Calculated properties

r2SCAN run on CoZr glass (atomic ratio Co:Zr = 88:12) (remark: a learned potential made the glass) finished: mass density ρm = 8.534 g/cm3, energy of formation ΔEf = 0.008 eV/atom
r²SCAN + spin-orbit coupling run on wurtzite indium antimonide (remark: The undoped crystal's own electrons and holes change the coefficient by 10 μV/K or more up to 10¹⁹ per cm³ at 300 K, up to 10¹⁹ at 600 K and up to 10¹⁹ at 900 K, and the second set's often at heavier doping and lower temperature too. Those values, of which some even have their sign reversed, hang on the gap, and on giving electrons and holes the same relaxation time. r2SCAN can close a real gap. HSE06 gives these bands a gap of 0.12 eV) finished: ni at room temperature = 2.8e+17 cm^-3, ni at 600 K = 1.3e+18 cm^-3, ni at 900 K = 4e+18 cm^-3
r²SCAN with HSE06 band edges run on rock-salt CaO [Fm-3m], Co on Ca's site finished: (+1/+2) charge transition level below the CBM = 4.79 eV, (0/+1) charge transition level above the VBM = 1.72 eV, (0/+1) charge transition level below the CBM = 3.59 eV, (-1/0) charge transition level above the VBM = 3.53 eV, (-1/0) charge transition level below the CBM = 1.78 eV
r2SCAN run on ordered ZrAgGe0.5Si0.5As [P-4m2, no. 115] finished: As 4p partial density of states at the Fermi level per eV per As atom = 0.11
PBEsol run on BaZnAsF [P4/nmm] finished: mean atomic volume = 20.7 Å^3/atom
r2SCAN run on Fe3Rh2Pt3 [Immm] finished: bulk modulus K = 220 GPa
SevenNet-0+D3(BJ) (machine-learned potential) run on Ca2ZnO3 [P-3m1, no. 164] finished: C44 = 46.37 GPa, Poisson's ratio (Voigt–Reuss–Hill average) = 0.365, vL (polycrystal) = 6.347 km/s, polycrystalline transverse sound velocity = 2.924 km/s, elastic Debye temperature θD = 425.0 K
r2SCAN run on Ba3PaF10 [Cmcm] finished: per-atom electron population of the occupied Ba(5p) states = 5.9, Ba 5p-band center vs. VBM (occupied states) = -13.72 eV, per-atom electron population of the occupied Pa(6d) states = 1.1, Pa 6d-band center vs. VBM (occupied states) = -7.58 eV, per-atom electron population of the occupied Pa(5f) states = 1.6, Pa 5f-band center vs. VBM (occupied states) = -2.63 eV
HSE06 run on RbEuS2 [R-3m] finished: calculated smallest valence-to-conduction band separation at the same k-point = 1.50 eV
r2SCAN run on Ni6CuSb [P-6m2] finished: electric field gradient (EFG) Vzz at copper nuclei = 0.53 ×10²¹ V/m², asymmetry parameter of the electric field gradient at Cu = 0.27, absolute value of the nuclear quadrupole coupling constant of copper = 2.82 MHz, maximum copper nuclear quadrupole resonance (NQR) frequency = 1.43 MHz, electric field gradient (EFG) Vzz at antimony nuclei = -1.77 ×10²¹ V/m², asymmetry parameter of the electric field gradient at Sb = 0.91
r²SCAN + spin-orbit coupling run on HfCrGe [P-62m, no. 189] finished: orbital moment of Cr for c-axis magnetisation = -0.027 Bohr magnetons, orbital magnetic moment of chromium with spins along the a axis = -0.025 Bohr magnetons
PET-OMat-S (machine-learned potential) run on gahnite (zinc aluminate), uniaxial strain ∥ [110]: -1% finished: E_strain = 0.881 meV per atom, uniaxial stress (tension positive) = -2.882 GPa